DFT results

Calculations on YPd<sub>2</sub>GaSi (#129) with r2SCAN (remark: metallic, and in good metals electrons carry most of the heat) yield a bulk over shear modulus of 3.09, a longitudinal sound speed of 5.00 km/s, a transverse sound speed of 2.38 km/s, a mean sound speed of 2.67 km/s, a Debye temperature of 306 K and a minimum lattice thermal conductivity of 0.80 W/(m K).

With HSE06, we obtain for the complex formed by substitutional Sr on the Hf site and substitutional F on the O site in ordered Hf<sub>0.5</sub>Zr<sub>0.5</sub>O<sub>2</sub> (#7) (long-range-ordered alloy) a metastable transition level above valence band (0/-1) of 0.80 eV, a metastable transition level below conduction band (0/-1) of 4.78 eV, a metastable transition level above valence band (-1/-2) of 5.52 eV, a metastable transition level below conduction band (-1/-2) of 0.07 eV, a metastable transition level above valence band (-2/-3) of 5.42 eV and a metastable transition level below conduction band (-2/-3) of 0.16 eV.

With r2SCAN, we obtain for Sr<sub>3</sub>Al<sub>2</sub> (#65) an interband ε2 (0.5 eV) of 31, an interband ε2 (0.75 eV) of 32, an interband ε2 (1 eV) of 30, an interband ε2 (1.25 eV) of 20, an interband ε2 (1.5 eV) of 16 and an interband ε2 (2 eV) of 9.5.

Calculations on the interface between Hf<sub>2</sub>La<sub>2</sub>O<sub>7</sub> and GaN with r2SCAN with hybrid band edges (remark: a learned potential made the glass) yield a hole barrier of 0.696 eV.